DFT results

We ran DFT-r2SCAN on Ru5CuGa6 (Immm) and found that its DOS at the Fermi level is 0.34 per eV per atom.
We ran DFT-r2SCAN on YMg2In (F-43m) and found that its DOS at the Fermi level is 0.27 per eV per atom.
When monoclinic Y₆Ge₂SbSe₃ (C2/m) is calculated with r2SCAN+rVV10, the DOS at the Fermi level is 0.18 per eV per atom.
We ran DFT-r2SCAN on Ca3Tl (Fm-3m) and found that its DOS at the Fermi level is 0.79 per eV per atom.
When orthorhombic Zn₅Cu₆Ti (Cmmm) is calculated with DFT-r2SCAN, the DOS at the Fermi level is 0.30 per eV per atom.
When tetragonal In₃Pd₄Hf (I4/mmm) is calculated with DFT-r2SCAN, the DOS at the Fermi level is 0.23 per eV per atom.
We ran DFT-r2SCAN on orthorhombic Ag₂Pd₂Sr₇ (Imm2) and found that its DOS at the Fermi level is 0.56 per eV per atom.
When Mg2In (Pnma) is calculated with DFT-r2SCAN, the DOS at the Fermi level is 0.36 per eV per atom.